{"compound": "Y4Sb3Se", "space_group": "Cmmm", "method": "r2SCAN", "unit cell volume [Å³]": 455.7, "number of formula units Z": 2}
{"compound": "KAgAlF5", "space_group": "Pmmm", "method": "RPBE", "cell volume (8 atoms) [Å³]": 134.3}
{"compound": "elpasolite cesium sodium indium chloride", "method": "r2SCAN", "unit cell volume [Å³]": 1176, "number of formula units Z": 4}
{"compound": "YCuGa", "space_group": "C2/m", "method": "HSE12s+SOC", "unit-cell volume (12 atoms) [Å³]": 232.7}
{"compound": "In3Pd4", "space_group": "I4/mmm", "method": "SOGGA11", "unit cell volume (14 atoms) [Å³]": 260.5, "volume per atom [Å³]": 18.61}
{"compound": "eskolaite (chromia)", "method": "BEEF-vdW", "volume of the conventional unit cell (hexagonal axes) [Å³]": 298.2, "number of formula units Z": 6}
{"compound": "NbLaPb2O6", "space_group": "I4/m", "method": "PBEsol", "volume of the conventional unit cell (Z = 2) [Å³]": 302.2, "volume per atom [Å³]": 15.11}
{"compound": "YScAg3", "space_group": "Cmcm", "method": "r²SCAN-L", "cell volume [Å³]": 419.9, "number of formula units Z": 4}
{"compound": "SnHfO4", "space_group": "P2_1/c", "method": "PBEsol", "volume of the conventional unit cell [Å³]": 147.7, "number of atoms in the cell": 12, "volume per atom [Å³]": 12.31}
{"compound": "Ga2PN", "space_group": "Pmc2_1", "method": "PBEsol", "volume of the conventional unit cell [Å³]": 122.5, "number of formula units Z": 2}
{"compound": "niobium phosphide (NbP)", "space_group": "I4_1md", "method": "PBEsol", "cell volume [Å³]": 124.3, "number of formula units Z": 4}
{"compound": "Cd3S2Se", "space_group": "P3m1", "method": "PW91", "unit cell volume (6 atoms) [Å³]": 163.8, "volume per atom [Å³]": 27.30}